DFT results

Ba2Ag5BiS6 (space group C2/m) by r²SCAN shifted to the HSE06 gap+SOC -> computed onset energy in excess of the band gap E_g 0.26 eV, direct absorption onset at α = 10 μm⁻¹ 2.45 eV, α_direct at λ = 589 nm 3.9 per μm, ideal solar cell efficiency η (thickness L = 0.5 μm, direct absorption) 22.7 %
BaLa5Se8 (space group I-4) by r²SCAN+rVV10 -> ΔH_f -2.35 eV per atom
MgAg2GeSe4 (space group I-4), +1.6% uniaxial strain along [100] by r²SCAN+D3(BJ)-ATM -> computed direct band gap 1.011 eV
MgHf4Ir5 (space group P4/mmm) by DFT-r2SCAN -> imaginary part of the dielectric constant due to interband transitions at 3 eV 12, imaginary part of the dielectric constant due to interband transitions at 5 eV 14
In6GaPAs6 (space group Cm), Sn substituting for As (site 2 of 6), 1 in 18 by r²SCAN+D3(BJ) (remark: doubtful: it includes the strain energy of another functional's geometry) -> substitution energy E_sub 1.69 eV
Sr2GeCl6 (space group P21/c) by r²SCAN+SOC -> electronic band gap at the r2SCAN+SOC level 3.91 eV
Be2BO3H (space group R-3c), (0001) plane strained biaxially by +1.5% by mTASK -> electron band mass 4.46 m_0
Pb2LaSbO6 (space group R-3) by DFT-HSE06 -> computed band-gap energy 4.00 eV
MgVO2 (space group Fd-3m) by r²SCAN+U -> Mg RMS displacement per axis at 0 K 0.047 Å, V RMS displacement per axis at 0 K 0.037 Å, O RMS displacement per axis at 0 K 0.051 Å
Sc0.75Ta0.25B2 (space group P6/mmm), randomly substituted solid solution by DFT-r2SCAN -> ΔH_f -0.94 eV per atom
ZnGa2GeN4 (space group I-42m) by DFT-r2SCAN -> r2SCAN Boltzmann-transport lattice thermal conductivity κ_l along the best-conducting direction at 300 K 88.58 W m-1 K-1
SrAg2Au (space group R3m) by DFT-r2SCAN -> 4d-projected local density of states at the Fermi level per eV per strontium atom 0.43, 4d-projected local density of states at the Fermi level per eV per silver atom 0.033, 5d-projected local density of states at the Fermi level per eV per gold atom 0.048